Computed values

[r²SCAN] SrTc2N4 (space group Cmm2): unit cell volume (Z = 4) = 351.7 Å³
[r²SCAN] SrMgAg5 (space group #119): unit cell volume (Z = 2) = 289.5 Å³
[r²SCAN] VO2F (space group #9): unit cell volume (16 atoms) = 194.4 Å³, volume per atom = 12.15 Å³
[GGA-PBEsol] Cd2Hg8Se3STe6 (space group #6): volume of the conventional unit cell = 637.1 Å³, number of formula units Z = 1
[r²SCAN] Ca2Ag2Al (space group #71): volume of the conventional unit cell (10 atoms) = 239.5 Å³
[r2SCAN+rVV10] K2SnTe2S (space group #12): unit-cell volume = 900.5 Å³, number of formula units Z = 4, volume per atom = 37.52 Å³
[GGA-PBEsol] TaSiGe2 (space group #115): unit cell volume = 91.87 Å³, number of atoms in the cell = 4, volume per atom = 22.97 Å³
[BEEF-vdW] ordered Mg0.25Cd0.75S (space group #215): volume of the conventional unit cell (8 atoms) = 237.5 Å³
[GGA-PBEsol] PtGe2 (space group Pnnm): unit cell volume = 104.6 Å³, number of atoms in the cell = 6
[r2SCAN+U] CuGeO3 (space group #2): volume of the conventional unit cell = 226.0 Å³, number of atoms in the cell = 20
[PET-OMat-S (machine-learned potential)] Ba2MnCo3Sb4 (space group C222): unit cell volume = 467.1 Å³, number of atoms in the cell = 20
[GGA-PBEsol] Hf2Ti3ZnB8 (space group #166): cell volume V (hexagonal axes) = 425.5 Å³, number of formula units Z = 3